Simulation summary

Formula, Space group, Case, Theory, Remark, Result
Ag2HgSnTeSe3, No. 8, -, optB86b-vdW, -, mass density 6.34 g/cm^3; energy above the convex hull of competing phases 57 meV atom⁻¹
Ag2MgSn2Cl8, No. 34, -, r²SCAN+rVV10, -, mass density 3.71 g/cm^3; energy above the convex hull of competing phases 54 meV atom⁻¹; cohesive energy (E_coh) 3.20 eV per atom
amorphous 53.8Ta2O5·18.5SiO2·18.5ZrO2·9.2TiO2, -, -, r²SCAN+rVV10, a learned potential made the glass, ρ 6.486 g/cm^3; elastic modulus 90.795 GPa; average cation coordination number 5.533; average bond distance 1.948 Å; E_form -3.088 eV per atom
TiCoB, No. 189, without spin polarization, DFT-r2SCAN, -, mass density 6.44 g/cm^3; cohesive energy (E_coh) 5.88 eV per atom; DOS at EF 0.274 per eV per atom
HfGe2N4, Pnma, -, DFT-r2SCAN, -, mass density 7.33 g/cm^3; energy above the convex hull of competing phases 54 meV atom⁻¹; cohesive energy (E_coh) 5.43 eV per atom
BaHfN2O8, No. 164, -, DFT-r2SCAN, -, mass density 4.893 g/cm^3; mean NN distance 1.544 Å; a-axis lattice constant 4.948 Å; unit cell dimension c 7.553 Å; ⟨d⟩ from the N site to its 4 NNs 1.365 Å
amorphous As40Se60, -, -, r²SCAN+rVV10, a learned potential made the glass, mass density 4.42 g/cm^3
CoCu, P-3m1, -, DFT-PBEsol, -, mass density 9.38 g/cm^3; energy above the convex hull of competing phases 50 meV atom⁻¹; DOS at EF 0.74 per eV per atom